Calculated properties

According to DFT (r2SCAN), Lu2Sn2O7 (Fd-3m) has a magnetic moment per formula unit of 0.00 μB. At the DFT (LDA) level, hexagonal gadolinia (remark: other calculations of this phase find no net moment) shows a magnetic moment per formula unit of 14.0 μB. According to DFT-PBEsol, Ce2LaOSn (P4/mmm, #123) (remark: another spin order may be lower) has a magnetic moment per formula unit of 1.6 μB. At the DFT (r2SCAN) level, VSn2 (P6222) shows a magnetic moment per formula unit of 0.00 μB. According to hybrid DFT (HSE06), Na3NpO4 (Fmmm, #69) (remark: other calculations of this phase find no net moment) has a magnetic moment per formula unit of 2.0 μB. According to HSE06+D3, TlSbO2 (C2/c) has a magnetic moment per formula unit of 0.00 μB. According to r2SCAN+rVV10, Rb2HfI6 (I4/m) has a magnetic moment per formula unit of 0.00 μB. At the optB88-vdW level, C4Cr (P4/mnc, #128) (remark: another spin order may be lower) shows a magnetic moment per formula unit of 2.34 μB. At the r2SCAN+rVV10 level, NbPdS3 (C2/c, #15) shows a magnetic moment per formula unit of 0.00 μB. At the r2SCAN+U level, O12SiV5 (P2/m, #10) shows a magnetic moment per formula unit of 0.00 μB. According to DFT (r2SCAN), AlB2CoMn (Amm2, #38) has a magnetic moment per formula unit of 0.00 μB. According to r2SCAN+rVV10, I9Re2W (P21/m, #11) has a magnetic moment per formula unit of 0.00 μB. According to r2SCAN+rVV10, Ca2ZrN2 (P-3m1) has a magnetic moment per formula unit of 0.00 μB. At the r2SCAN+U+rVV10 level, Rb2CaNiCl6 (R-3m) shows a magnetic moment per formula unit of 0.00 μB. At the RPBE level, CeTe3 (cerium tritelluride) (Cmcm, #63) (remark: it relaxed far from the starting structure; in its own antiferromagnetic order) shows a magnetic moment per formula unit of 0.00 μB. According to DFT (r2SCAN), Al3Au4Cu2 (Imm2, #44) has a magnetic moment per formula unit of 0.00 μB.